hexagonal Sc2ZrNi9 (space group P6_3/mmc, no. 194)
functional: r²SCAN
magnetisation: 0.073 T
spin polarisation at Fermi level: -26 %

orthorhombic Ni6Pt5Ga (space group Immm, no. 71)
functional: r²SCAN
magnetisation: 0.46 T
spin polarisation at Fermi level: -65 %

V2FeNi (space group P4/mmm)
functional: r²SCAN
magnetisation: 0.40 T
spin polarisation at Fermi level: 21 %

CrFe2C (space group Pnma)
functional: r²SCAN
magnetisation: 0.59 T
spin polarisation at Fermi level: -79 %

cubic Fe3PtN (space group Pm-3m, no. 221)
functional: r²SCAN
magnetisation: 1.79 T
spin polarisation at Fermi level: -71 %
expt.: saturation moment per atom 1.58 μB (fcc)

tetragonal BaLa5Zn4 (space group P4/mmm, no. 123)
functional: r²SCAN
magnetisation: 0.078 T
spin polarisation at Fermi level: 19 %

triclinic BaFe2F7 (space group P-1, no. 2)
functional: r2SCAN+U
magnetisation: 0.086 T

La3Co2Ge2 (space group Immm)
functional: r²SCAN
magnetisation: 0.15 T
spin polarisation at Fermi level: -10 %

CrNi6Sn (space group P4/mmm)
functional: r²SCAN
magnetisation: 0.27 T
spin polarisation at Fermi level: 47 %

orthorhombic CsPu2Br5 (space group Immm, no. 71)
functional: r2SCAN+rVV10
magnetisation: 0.52 T

YMnCuGe2 (space group I-4m2)
functional: r²SCAN
magnetisation: 0.49 T
spin polarisation at Fermi level: -37 %

Rb3EuV2O8 (space group P-3m1)
functional: r²SCAN
magnetisation: 0.28 T

monoclinic Li4AlRhO6 (space group C2, no. 5)
functional: r²SCAN
magnetisation: 0.23 T
spin polarisation at Fermi level: -100 %

triclinic RbLi2MnCl6 (space group P1, no. 1)
functional: r2SCAN+U+rVV10
magnetisation: 0.20 T

hexagonal Y10Ge3Te3 (space group P-62m, no. 189)
functional: r²SCAN
magnetisation: 0.085 T
spin polarisation at Fermi level: -7 %

tetragonal LaY2Cu (space group P4mm, no. 99)
functional: r²SCAN
magnetisation: 0.16 T
spin polarisation at Fermi level: -3 %

La5AgSn3 (space group P63/mcm)
functional: r²SCAN
magnetisation: 0.080 T
spin polarisation at Fermi level: 82 %

Li2Mn5(PO4)4 (space group P-1)
functional: r2SCAN+U
magnetisation: 0.18 T

monoclinic Cd2Mn3O8 (space group C2/m, no. 12)
functional: r2SCAN+U
magnetisation: 0.72 T

tetragonal NiRh4CuAl2 (space group P4/mmm, no. 123)
functional: r²SCAN
magnetisation: 0.27 T
spin polarisation at Fermi level: -8 %

tetragonal Ti2VCu (space group P4/mmm, no. 123)
functional: r²SCAN
magnetisation: 0.18 T
spin polarisation at Fermi level: -20 %

tetragonal Fe6AlGe (space group P4/mmm, no. 123)
functional: r²SCAN
magnetisation: 1.80 T
spin polarisation at Fermi level: -34 %

monoclinic CaV3O8 (space group C2/m, no. 12)
functional: r2SCAN+U
magnetisation: 0.073 T

rhombohedral Cs3Ac3PaS8 (space group R-3m, no. 166)
functional: r2SCAN+rVV10
magnetisation: 0.022 T

tetragonal MnNi2Au (space group I4/mmm, no. 139)
functional: r²SCAN
magnetisation: 1.08 T
spin polarisation at Fermi level: -37 %

orthorhombic TiV2Mo2 (space group Cmcm, no. 63)
functional: r²SCAN
magnetisation: 0.041 T
spin polarisation at Fermi level: 2 %

orthorhombic K5MnCl8 (space group Cmmm, no. 65)
functional: r2SCAN+U+rVV10
magnetisation: 0.10 T

rhombohedral Cs4La3CeS8 (space group R-3m, no. 166)
functional: r2SCAN+rVV10
magnetisation: 0.023 T

monoclinic Sr2Mn(CO3)F5 (space group P2_1/c, no. 14)
functional: r2SCAN+U
magnetisation: 0.29 T

rhombohedral K2GaNpCl6 (space group R3, no. 146)
functional: r2SCAN+rVV10
magnetisation: 0.15 T

orthorhombic Eu2BiVO6 (space group Cmc2_1, no. 36)
functional: r²SCAN
magnetisation: 1.04 T

trigonal Cs3NaPu2Br9 (space group P-3m1, no. 164)
functional: r2SCAN+U
magnetisation: 0.22 T
spin polarisation at Fermi level: 100 %